Calculated properties

Li2UTi2Se6 (space group C2/m) by r²SCAN => spin polarisation of current 100 %
PuU3Rb4Se8 (space group R-3m, rhombohedral) by r2SCAN+rVV10 => spin polarisation of current 100 %